Simulation summary

* Fe5Si3 [Pbam]: r2SCAN Fe 3d PDOS at EF (states/eV/Fe atom) 0.70, Si 3p PDOS at EF (states/eV/Si atom) 0.12
* LaCu12Be [Fm-3c]: r2SCAN La 5d PDOS at EF (states/eV/La atom) 0.85, La 4f PDOS at EF (states/eV/La atom) 0.11, Cu 3d PDOS at EF (states/eV/Cu atom) 0.096
* YCu5Al7 [Imm2]: r2SCAN Y 4d PDOS at EF (states/eV/Y atom) 0.55, Cu 3d PDOS at EF (states/eV/Cu atom) 0.068, Al 3p PDOS at EF (states/eV/Al atom) 0.20
* Ca2Zn6Ge3 [P-62m]: r2SCAN Ca 3d PDOS at EF (states/eV/Ca atom) 0.31, Zn 3d PDOS at EF (states/eV/Zn atom) 0.006, Ge 4s PDOS at EF (states/eV/Ge atom) 0.007, Ge 4p PDOS at EF (states/eV/Ge atom) 0.17
* Co5Ge2 [P63cm]: r2SCAN Co 3d PDOS at EF (states/eV/Co atom) 0.97, Ge 4s PDOS at EF (states/eV/Ge atom) 0.044, Ge 4p PDOS at EF (states/eV/Ge atom) 0.23
* Sr5Pd2Ag [I4/mcm]: r2SCAN Sr 4d PDOS at EF (states/eV/Sr atom) 0.70, Pd 4d PDOS at EF (states/eV/Pd atom) 0.11, Ag 4d PDOS at EF (states/eV/Ag atom) 0.029
* ordered Mn3Ge0.5Si0.5 [P4/mmm]: r2SCAN Mn 3d PDOS at EF (states/eV/Mn atom) 0.50, Ge 4s PDOS at EF (states/eV/Ge atom) 0.002, Ge 4p PDOS at EF (states/eV/Ge atom) 0.095, Si 3p PDOS at EF (states/eV/Si atom) 0.088
* Ti6Fe5Pt [Cmmm]: r2SCAN Ti 3d PDOS at EF (states/eV/Ti atom) 0.38, Fe 3d PDOS at EF (states/eV/Fe atom) 0.73, Pt 5d PDOS at EF (states/eV/Pt atom) 0.18